| Formula | Space group | Case | Method | Os IS (vs. 189Ir source) [mm/s] |
|---|---|---|---|---|
| KNaOsCl6 | P312 | 189Os Mössbauer spectrum | r2SCAN+rVV10 | 1.01 |